{"formula": "BaAs2P", "sg": "C2/m", "xc": "r²SCAN and r²SCAN+rVV10", "electronic permittivity": 10.0, "ionic permittivity": 4.61, "refractive index": 3.17, "birefringence": 0.223, "reflectance below the gap": 0.270, "electronic polarisability [Å³ per formula unit]": 19.1}
{"formula": "KHfS2F", "sg": "P21/m", "case": "H in an interstitial position, in the growth that favours it most", "xc": "r²SCAN with HSE06 band edges", "formation energy with Fermi level in mid gap [eV]": 0.86}
{"formula": "Ruddlesden-Popper Ba2ZrO4", "case": "wavelength: 193, thickness: 2000, diameter: 50, bias: 3, gap: HSE06, bands: semilocal, electron mobility: 16", "xc": "a photodiode's simulation (drift-diffusion from r²SCAN and HSE06, with an input set by hand)", "remark": "with an input set by hand", "photodiode bandwidth [GHz]": 1.21, "quantum efficiency at 193 nm [%]": 100, "bandwidth-efficiency product [GHz]": 1.21, "saturation current density [A/cm²]": 268.2}
{"formula": "Ba3Al4O9", "sg": "P-1", "case": "O self-interstitial, in the growth that favours it most", "xc": "r²SCAN with HSE06 band edges", "remark": "further charges may be stable", "formation energy with Fermi level in mid gap [eV]": 1.51}